HSE06 run on Zr2TlN (P63/mmc) finished: unit cell volume (8 atoms) = 139.9 Å³
MS-B86bl run on Mn2IrGe (P4/mmm) finished: unit cell volume (Z = 1) = 54.74 Å³
r²SCAN run on TiPd₈ (I4/mmm, tetragonal) finished: unit cell volume (Z = 2) = 266.9 Å³
r2SCAN+rVV10 run on C₂₀H₁₉ClN₂O (P1, triclinic) finished: volume of the conventional unit cell (43 atoms) = 402.1 Å³
r2SCAN+rVV10 run on MgCoSb6 (C2/m) finished: cell volume = 4240 Å³, number of atoms in the cell = 160
r²SCAN run on tricobalt nitride (Co₃N) (P6₃22, hexagonal) finished: unit cell volume (Z = 2) = 77.36 Å³
r²SCAN run on Zr₁₅IrSi₁₆ (C2, monoclinic) finished: volume of the unit cell (64 atoms) = 1115 Å³
GGA-PBEsol run on rock-salt cadmium monosulfide finished: conventional cell volume = 157.2 Å³, number of atoms in the cell = 8
r2SCAN+rVV10 run on C4H9PO4Se (Pc) finished: cell volume (38 atoms) = 416.3 Å³, volume per atom = 10.96 Å³
r²SCAN run on CdZn2O3 (Cc) finished: unit cell volume (Z = 4) = 314.4 Å³
r²SCAN run on Cs₂Na₂STe (P4mm, tetragonal) finished: unit-cell volume = 211.9 Å³, number of atoms in the cell = 6, volume per atom = 35.32 Å³
r²SCAN run on Mg₆AgIn₅ (Cmmm, orthorhombic) finished: conventional cell volume = 524.6 Å³, number of atoms in the cell = 24